## Ni$_{6}$Au$_{2}$Sn$_{4}$BiSb in P1
PBEsol+DMFT results
Sommerfeld coefficient: 18.69 mJ/(mol K²)

## Co$_{2}$PtCu$_{8}$ in C2/m
PBEsol+DMFT results
Sommerfeld coefficient: 95.73 mJ/(mol K²)

## Fe$_{4}$PtNi in Cmmm
PBEsol+DMFT results
Sommerfeld coefficient: 101.82 mJ/(mol K²)

## Sc$_{3}$CoIn$_{2}$ in P4/mmm, +2.4% biaxial strain in the (110) plane
PBEsol+DMFT results
Sommerfeld coefficient: 16.692 mJ/(mol K²)

## Ru2PtNiN in P4/mmm, at 10 GPa
PBEsol+DMFT results
Sommerfeld coefficient: 17.750 mJ/(mol K²)

## ZrFe$_{2}$Sn in Fm$\bar{3}$m
PBEsol+DMFT results
Sommerfeld coefficient: 1.360 mJ/(mol K²)

## orthorhombic ZrHfNiSi3 in Amm2, #38
PBEsol+DMFT results
Sommerfeld coefficient: 8.598 mJ/(mol K²)

## BaCoPtP$_{2}$ in I$\bar{4}$m2
PBEsol+DMFT results
Sommerfeld coefficient: 19.630 mJ/(mol K²)

## Ru$_{6}$Al in R$\bar{3}$, on the lattice of Cu6Al
PBEsol+DMFT results
Sommerfeld coefficient: 19.908 mJ/(mol K²)

## Zr$_{2}$FeAl$_{3}$ in R$\bar{3}$m
PBEsol+DMFT results
Sommerfeld coefficient: 27.396 mJ/(mol K²)

## Ni$_{2}$ZnSn$_{4}$ in C2/m
PBEsol+DMFT results
Sommerfeld coefficient: 6.671 mJ/(mol K²)

## Zr$_{2}$Ni$_{4}$AlSb in C2/m
PBEsol+DMFT results
Sommerfeld coefficient: 12.544 mJ/(mol K²)

## Ni$_{3}$Ge$_{2}$ in R$\bar{3}$m
PBEsol+DMFT results
Sommerfeld coefficient: 8.765 mJ/(mol K²)

## Al6MoWCo4 in I4/mmm
PBEsol+DMFT results
Sommerfeld coefficient: 28.75 mJ/(mol K²)

## NbRuCo$_{4}$ in F$\bar{4}$3m, +1.5% biaxial strain in the (111) plane
PBEsol+DMFT results
Sommerfeld coefficient: 76.32 mJ/(mol K²)

## Ru$_{4}$FeAl$_{5}$ in P4/mmm
PBEsol+DMFT results
Sommerfeld coefficient: 33.35 mJ/(mol K²)